First-principles data

| formula | symmetry | method | cell volume (20 atoms) [Å³] |
|---|---|---|---|
| Au2TaNbS6 | Pmc21 | PBE | 444.1 |